First-principles data

tetragonal ScVGe in I4/mmm by r²SCAN → D_calc 5.26 g/cc, cohesive energy per atom 4.90 eV/atom, N(EF) 0.455 per eV per atom
hexagonal Y3Sc2Ge3 in P63/mcm by revTPSS → D_calc 5.29 g/cc, N(EF) 0.60 per eV per atom
amorphous Sn45Zn23W20In12 oxide by r2SCAN+rVV10 (remark: a learned potential made the glass) → material density 6.518 g/cc, Young's modulus 90.381 GPa, average cation coordination number 5.357, average nearest-neighbor bond length 2.017 angstrom, formation energy per atom (E_form) -1.847 eV/atom
amorphous Co60Fe20B20 by r²SCAN (remark: a learned potential made the glass) → material density 8.10 g/cc
rhombohedral Sc3Ta5B18 in R32 by r²SCAN → D_calc 8.28 g/cc, cohesive energy per atom 7.08 eV/atom, N(EF) 0.156 per eV per atom
amorphous 25.8B2O3-50.3SiO2-23.9TiO2 (mol%) by r2SCAN+rVV10 (remark: a learned potential made the glass) → material density 2.35 g/cc
triclinic Al2HfS5 in P-1 by r2SCAN+rVV10 → D_calc 4.06 g/cc, signed distance to the hull of all other phases (positive above) 68 meV/atom, cohesive energy per atom 5.09 eV/atom
Ti2Fe2Co2SnGe in P-4m2 by r²SCAN → D_calc 8.16 g/cc, signed distance to the hull of all other phases (positive above) 102 meV/atom, cohesive energy per atom 4.70 eV/atom, N(EF) 0.30 per eV per atom
tetragonal Nb8Al in I4/mmm by r²SCAN → D_calc 7.985 g/cc, mean nearest-neighbour distance 2.829 angstrom, lattice constant a 9.765 angstrom, lattice constant c 3.360 angstrom, mean distance between the aluminum site and the 8 closest atoms 2.831 angstrom
Pd2Au3 in Cmcm by r²SCAN → D_calc 16.19 g/cc, signed distance to the hull of all other phases (positive above) 12 meV/atom, cohesive energy per atom 3.79 eV/atom, N(EF) 0.28 per eV per atom
tetragonal Ru4CoAl3 in P4/mmm by GGA-PBEsol (remark: not the ground state) → D_calc 8.805 g/cc, mean nearest-neighbour distance 2.546 angstrom, lattice constant a 4.157 angstrom, lattice constant c 5.938 angstrom, mean distance between the cobalt site and the 8 closest atoms 2.537 angstrom
orthorhombic Ru5Ag3 in Amm2 by r²SCAN → D_calc 11.31 g/cc, mean nearest-neighbour distance 2.501 angstrom, lattice constant a 4.439 angstrom, b 5.472 angstrom, lattice constant c 10.03 angstrom, mean distance between the silver site and the 12 closest atoms 2.819 angstrom
rhombohedral Ti3Mo3Si2 in R32 by r²SCAN → D_calc 6.82 g/cc, signed distance to the hull of all other phases (positive above) 57 meV/atom, cohesive energy per atom 5.54 eV/atom, N(EF) 0.82 per eV per atom
amorphous Zr62Ti12Si26 by r²SCAN (remark: a learned potential made the glass) → material density 5.783 g/cc, formation energy per atom (E_form) -0.404 eV/atom
trigonal ordered Pb2ZnSe2.5Te0.5 in P-3m1 by r²SCAN → D_calc 7.747 g/cc, mean nearest-neighbour distance 2.948 angstrom, lattice constant a 4.192 angstrom, lattice constant c 20.87 angstrom, mean distance between the zinc site and the 6 closest atoms 2.844 angstrom
cubic Ta4CN3 in Pm-3m by r²SCAN → D_calc 15.04 g/cc, signed distance to the hull of all other phases (positive above) 284 meV/atom, cohesive energy per atom 7.63 eV/atom, N(EF) 0.39 per eV per atom